According to r2SCAN, MgAuAl [F-43m] has a least plasma energy over polarisations of 7.78 eV, a share of sunlight that a flat surface absorbs of 19 %, a plasmonic quality −ε1/ε2 at 633 nm of 3.38, a reflectance at 633 nm of 88 % and a transmittance of daylight through a film 10 nm thick of 51 %.
At the HSE06 level, Hg2O [C2/c] shows a computed least direct gap of 1.57 eV.
At the PBE level, LiGaF4 [R-3m] (on the lattice of LiInF4) shows a computed band gap of 3.7 eV.
According to r²SCAN+rVV10, BaAc2Pd3 [Cmcm] has a net magnetic moment of 0.0 μB per atom.
According to PBEsol+DMFT at 600 K with a fixed double counting, TiFeNiAl [P4/nmm] (double counting: fixed, kelvin: 600) has a magnetic ions' share of the states at the poorer edge of the gap by DMFT, taken as 0 if there is no gap or a wide band sets it of 0.0 %.
According to PET-OMAD-S (machine-learned potential), BaSrTe2 [P4/mmm] has a shear modulus (Hill average) of 17.88 GPa, a Young's modulus (Hill average) of 45.11 GPa, a highest zone-centre vibration of the computed cell of 120.2 cm⁻¹, an energy of mixing from BaTe and SrTe in the Fm-3m structure of 22.18 meV/atom, a Poisson's ratio (Hill average) of 0.261 and a longitudinal speed of sound in a polycrystal of 3.300 km/s.
According to PBE, Nb5C2N3 [Immm] ((001) in-plane biaxial strain of -2.4%) has a longest distance from N to its first shell of neighbours of 2.282 Å and a strain normal to the (001) plane of 2.474 %.
According to r2SCAN, antiperovskite Sc3InN has a resistivity at 300 K of 21 μΩ cm.